Simulation summary

formula	symmetry	method	result
Ge3Si2C3	P3m1	rev-vdW-DF2	unit-cell volume (Z = 1) 115.9 Å³; volume per atom 14.49 Å³
Lu3TaO7	P21/c	r2SCANh	unit-cell volume 557.0 Å³; number of atoms in the cell 44
AlB2-type WB2	P6/mmm	MS2	unit-cell volume 26.21 Å³; number of formula units Z 1
SnGe2Si4C3	Cm	DFT-PBEsol	unit-cell volume 290.5 Å³; number of formula units Z 2; volume per atom 14.52 Å³
W2NbS4Se2	Cm	PBE+D3(BJ)	unit-cell volume 333.6 Å³; number of atoms in the cell 18
barite-type potassium fluoborate	-	PET-MAD-S 1.6+D3(BJ) (machine-learned potential)	unit-cell volume 314.6 Å³; number of atoms in the cell 24
LiScPu2O8	Cmmm	r2SCAN+U	unit-cell volume (Z = 2) 303.4 Å³
PtPdNiSi	Pmc21	PET-OMat-S (machine-learned potential)	unit-cell volume (8 atoms) 112.0 Å³
NbWC2	Imm2	DFT-PBEsol	unit-cell volume (Z = 2) 86.22 Å³; volume per atom 10.78 Å³
InGaSe3	P21/m	rVV10	unit-cell volume (10 atoms) 282.6 Å³
Hf4HgCd2TlN2	C2/m	DFT (LDA)	unit-cell volume (40 atoms) 674.8 Å³
NaRuO(SO4)	C2/c	DFT-r2SCAN	unit-cell volume (32 atoms) 371.8 Å³